First-principles data

r²SCAN predicts that Cs₄BiAsSb₄ (Fmm2) (at the lattice parameters of Fr₄BiAsSb₄) has a lowest zone-centre optic mode frequency (negative when imaginary) of 10.65 cm^-1.